Calculated properties

* Pd6Zn2As (space group P42/mnm, no. 136): r²SCAN Pd 4d electron count per atom (filled states) 9.4, centroid of the occupied Pd 4d PDOS (EF = 0) -2.94 eV, Zn 3d electron count per atom (filled states) 10, centroid of the occupied Zn 3d PDOS (EF = 0) -7.34 eV, As 4s electron count per atom (filled states) 1.6, centroid of the occupied As 4s PDOS (EF = 0) -12.14 eV
* Mg2MoGa3 (space group Cmcm, no. 63): r²SCAN Mo 4d electron count per atom (filled states) 5.8, centroid of the occupied Mo 4d PDOS (EF = 0) -1.87 eV, Ga 4s electron count per atom (filled states) 1.2, centroid of the occupied Ga 4s PDOS (EF = 0) -6.58 eV, Ga 4p electron count per atom (filled states) 2.5, centroid of the occupied Ga 4p PDOS (EF = 0) -3.48 eV
* YMg3Zn (space group P21/m, no. 11): r²SCAN Y 4d electron count per atom (filled states) 2.5, centroid of the occupied Y 4d PDOS (EF = 0) -1.24 eV, Zn 3d electron count per atom (filled states) 10, centroid of the occupied Zn 3d PDOS (EF = 0) -7.50 eV
* Pd9CuSn2 (space group P4/mmm, no. 123): r²SCAN Sn 5p electron count per atom (filled states) 2.4, centroid of the occupied Sn 5p PDOS (EF = 0) -4.24 eV
* Ac3AlVS7 (space group P63, no. 173): r²SCAN Al 3p electron count per atom (filled states) 1.6, Ac 6d electron count per atom (filled states) 1.7, Ac 5f electron count per atom (filled states) 0.4, band center ε_5f − E_VBM of occupied Ac states -2.86 eV, V 3d electron count per atom (filled states) 3.8, band center ε_3d − E_VBM of occupied V states -1.13 eV
* Ni2Pt3Cu4 (space group C2/m, no. 12): r²SCAN Ni 3d electron count per atom (filled states) 8.8, centroid of the occupied Ni 3d PDOS (EF = 0) -1.93 eV, Pt 5d electron count per atom (filled states) 9.2, centroid of the occupied Pt 5d PDOS (EF = 0) -3.38 eV, Cu 3d electron count per atom (filled states) 9.8, centroid of the occupied Cu 3d PDOS (EF = 0) -2.57 eV
* La2Mg4RhAg (space group Amm2): r²SCAN Ag 4d electron count per atom (filled states) 9.8, centroid of the occupied Ag 4d PDOS (EF = 0) -5.51 eV
* BaSnSb (space group P4/nmm): r²SCAN+rVV10 Ba 5p electron count per atom (filled states) 6.0, centroid of the occupied Ba 5p PDOS (EF = 0) -13.40 eV, Sn 5s electron count per atom (filled states) 1.7, centroid of the occupied Sn 5s PDOS (EF = 0) -6.92 eV, Sn 5p electron count per atom (filled states) 2.6, centroid of the occupied Sn 5p PDOS (EF = 0) -2.26 eV
* Sr6ZrO8 (space group Fm-3m): r²SCAN Zr 4d electron count per atom (filled states) 1.8, band center ε_4d − E_VBM of occupied Zr states -1.93 eV, O 2p electron count per atom (filled states) 5.3, band center ε_2p − E_VBM of occupied O states -0.96 eV
* SnGe2Se6 (space group C2/c, no. 15): r²SCAN+rVV10 Se 4p electron count per atom (filled states) 4.4, band center ε_4p − E_VBM of occupied Se states -2.21 eV
* YZr3N4 (space group Cmmm, no. 65): r²SCAN Y 4d electron count per atom (filled states) 1.7, centroid of the occupied Y 4d PDOS (EF = 0) -4.21 eV, Zr 4d electron count per atom (filled states) 2.4, centroid of the occupied Zr 4d PDOS (EF = 0) -4.20 eV, N 2p electron count per atom (filled states) 4.1, centroid of the occupied N 2p PDOS (EF = 0) -4.91 eV
* TlAs3O8 (space group P-3, no. 147): r²SCAN Tl 6s electron count per atom (filled states) 1.9, band center ε_6s − E_VBM of occupied Tl states -2.19 eV, Tl 6p electron count per atom (filled states) 0.4, band center ε_6p − E_VBM of occupied Tl states -2.43 eV, As 4s electron count per atom (filled states) 0.6, band center ε_4s − E_VBM of occupied As states -10.13 eV